Simulation summary

PBEsol gives V_Ru^{×} in cubic RuFe2Ga in No. 216 (supercell of 32 atoms) a density of states within about 0.4 eV of the Fermi energy of 1.022 states/eV per atom, a spin polarization near the Fermi level of -3.25 %, a total magnetic moment per cell of 39.7 Bohr magnetons and a highest spin magnetic moment among all atomic sites of 2.657 Bohr magnetons.
r2SCAN+rVV10 predicts that tetragonal strontium tungstate (001)/hexagonal zinc oxide (11-20) has a work of separation (WoS) of 1.29 J/m2, a shortest nearest-neighbor distance across the interface of 1.98 Å and an interfacial dipole of 0.0635 eV.
r2SCAN gives MnCo3Ga8 in P4/mmm a crystal density of 7.20 g/cc, a ΔE vs. competing phases of 11 meV/atom, an E_coh of 3.54 eV atom⁻¹ and a DOS at the Fermi level of 0.41 per eV per atom.
r2SCAN gives V_Zr^{×} (next to 2 Mg, 4 Sc and 6 Zr) in orthorhombic MgScZr2 in No. 25 (32-atom cell, μi = μi(pure element)) an energy of formation of 2.4 eV.
r2SCAN+rVV10 gives Cs3Bi2PuS6 in C2/m a conduction-band density-of-states effective mass of 8.7 mₑ, a CB effective density of states at 300 K of 6.4e+20 cm⁻³, a spacing of the two lowest conduction bands in the spin channel of the CBM of 0.00 eV, an energy of the opposite-spin conduction band minimum above the CBM of 0.31 eV, a DOS effective mass m*_DOS (holes) of 17 mₑ and an effective density of states for holes at T = 300 K of 1.8e+21 cm⁻³.
r2SCAN gives orthorhombic Ca2RhSn6 in No. 38 an electric field gradient Vzz at Rh of -4.31 ×10²¹ V/m² and a (Vxx − Vyy)/Vzz at the Rh site of 0.33.
r2SCAN+rVV10 predicts that tetragonal In4SbS3 in No. 139 has a crystal density of 6.00 g/cc, a ΔE vs. competing phases of 104 meV/atom, an E_coh of 3.30 eV atom⁻¹ and a DOS at the Fermi level of 0.35 per eV per atom.
r2SCAN gives tetragonal RbMgTlF4 in No. 107 (+2.4% (001) biaxial strain) a lowest optical phonon frequency at Γ (imaginary shown as negative) of 46.88 cm^-1, a mean electronic dielectric constant ε∞ of 2.577, a n∞ (orientational average) of 1.605 and a signed birefringence (nε − nω) of -0.045.
r2SCAN+rVV10 predicts that triclinic C14H14N2O4S in No. 2 has a formation energy relative to the convex hull of 306 meV/atom, an E_coh of 4.86 eV atom⁻¹ and a crystal density of 1.52 g/cc.
r2SCAN gives orthorhombic TlY2F7 in No. 65 a computed minimum direct band gap with spin-orbit coupling of 5.72 eV.
r2SCAN+rVV10 with HSE06 band edges gives Cl_O in monoclinic C9H7NO4Zn in No. 15 (at (0.06, 0.1, 0.57), Wyckoff 8f, μi from equilibrium with the crystal's decomposition phases) (remark: further charges may be stable) a ΔHf (EF = E_VBM + Eg/2) of 2.69 eV.
vdW-DF-C09 predicts that MgTi2O4 in Fd-3m has a volume per atom of 11 A^3/atom.